Computed values

## Cu2HfTe3 (Imm2)
r2SCAN meta-GGA results
conventional cell volume: 342.6 Å³
number of formula units Z: 2

## monoclinic TbHO2
DFT (PBEsol) results
conventional cell volume (8 atoms): 88.17 Å³
volume per atom: 11.02 Å³

## Sc6InSnC2 (Fm-3m)
DFT (PBE) results
conventional cell volume (Z = 4): 746.6 Å³
volume per atom: 18.67 Å³

## CeYAc2O6 (P21/c)
r2SCAN+U results
conventional cell volume (20 atoms): 336.8 Å³

## FeOF (Pnma)
r2SCAN+U results
conventional cell volume (Z = 8): 275.5 Å³

## GaB3P4 (P-43m)
DFT (PBE) results
conventional cell volume: 111.8 Å³
number of formula units Z: 1

## B11 ZrAg
PET-OMat-S (machine-learned potential) results
conventional cell volume (Z = 2): 81.08 Å³

## MoNbCN (R3m)
MACE-MPA-0 (machine-learned potential) results
conventional cell volume (hexagonal axes): 128.8 Å³
number of formula units Z: 3
volume per atom: 10.73 Å³